Computed values

We ran HSE on wurtz-kesterite Ag2ZnSiS4 and found that its computed direct band gap is 3.07 eV. When it is measured, the optical gap is 3.28 eV.

When tetragonal Pd2Pt9In in P4/mmm is calculated with r²SCAN, the perceptual lightness L* is 89, the a* coordinate in CIELAB color space is 1, the CIELAB b* is 6 and the C* is 6.

When Ti4ZnC2 in Cmcm is calculated with r²SCAN, the average partial charge on titanium by Bader partitioning is 1.41 e, the average partial charge on zinc by Bader partitioning is -1.50 e and the average partial charge on carbon by Bader partitioning is -2.07 e.

We ran r²SCAN on tetragonal MnPt2Au in I4/mmm and found that its absorptive part of the interband relative permittivity at 0.5 eV is 63, its absorptive part of the interband relative permittivity at 0.75 eV is 61, its absorptive part of the interband relative permittivity at 1 eV is 42, its absorptive part of the interband relative permittivity at 1.25 eV is 36, its absorptive part of the interband relative permittivity at 1.5 eV is 32 and its absorptive part of the interband relative permittivity at 2 eV is 29.

When a 2D sheet of β-CuI in P-3m1 (1 layer thick) is calculated with PET-OMat-S+D3(BJ) (machine-learned potential), the energy of cleavage is 0.37 J/m².

When cubic HfNiIrAl in F-43m is calculated with r²SCAN, the shear modulus of elasticity is 72.4 GPa, the elastic modulus is 194 GPa, the Poisson ratio is 0.34, the ρ is 12.7 g/cc, the bulk modulus under hydrostatic loading is 202 GPa and the universal anisotropy factor AU is 1.0.

When orthorhombic La3Cu4Zn4 in Immm is calculated with r²SCAN, the elastic constant C44 is 21.3 GPa, the elastic constant C55 is 6.8 GPa and the elastic constant C66 is 4.3 GPa.

When an O vacancy in orthorhombic SrBiO2Br in Cmcm (at the allowed chemical potentials that minimize its formation energy) is calculated with r2SCAN with HSE06 band edges (remark: further charges may be stable), the formation energy at the VBM for charge state +2 is -2.53 eV, the formation energy at the VBM for charge state +1 is -0.47 eV, the formation energy at the VBM for charge state 0 is 1.59 eV, the formation energy at the VBM for charge state -1 is 5.50 eV and the formation energy at the VBM for charge state -2 is 9.79 eV.

We ran HSE on Na4ThS4 in C2/m and found that its computed Eg is 3.48 eV.

We ran HSE on tetragonal Ag2Li2TiS4 in I-42m and found that its average volume per atom is 21.3 A^3/atom.

When electron carriers in monoclinic GeNb2O6 in C2/c is calculated with r2SCAN + spin-orbit coupling, the maximum power factor divided by relaxation time at room temperature is 14 ×10¹⁰ W/(m K² s) and the maximum power factor divided by relaxation time at 600 K is 21 ×10¹⁰ W/(m K² s).

When orthorhombic Sc5Tc2C7 in Cmmm is calculated with r2SCAN with the coupling to phonons, the γ (r2SCAN) is 7.68 mJ/(mol K²).

We ran r2SCAN with HSE06 band edges on a C dopant on a N site in tetragonal InGaN2 in I-42d (at the chemical potentials of the host's decomposition phases) and found that its formation energy at the VBM for charge state +3 is 2.69 eV, its formation energy at the VBM for charge state +2 is 3.25 eV, its formation energy at the VBM for charge state +1 is 3.29 eV, its formation energy at the VBM for charge state 0 is 3.22 eV and its formation energy at the VBM for charge state -1 is 4.20 eV.

When trigonal NbW2 in P-3m1 is calculated with r²SCAN (remark: metallic, and in good metals electrons carry most of the heat), the B/G ratio is 2.44, the longitudinal sound velocity is 5.19 km/s, the transverse sound velocity is 2.67 km/s, the Debye-averaged speed of sound is 2.99 km/s, the characteristic Debye temperature Θ is 350 K and the minimum lattice thermal conductivity κ_min is 0.91 W/m·K.

When monoclinic MnNbRhSe4 in Cm is calculated with r²SCAN, the Mn 3d orbital occupancy per atom is 5.4, the EF-referenced center of mass of the occupied Mn 3d partial DOS is -3.46 eV, the Rh 4d orbital occupancy per atom is 8.1, the EF-referenced center of mass of the occupied Rh 4d partial DOS is -2.88 eV, the Nb 4d orbital occupancy per atom is 4.1 and the EF-referenced center of mass of the occupied Nb 4d partial DOS is -3.37 eV.

When a Sb vacancy in monoclinic SbSe2 in C2/m (Wyckoff 4i, x = 0.12, y = 0, z = 0.42, growth conditions giving the defect its lowest formation energy) is calculated with r2SCAN+rVV10 with HSE06 band edges, the formation energy at the VBM for charge state -3 is 1.78 eV.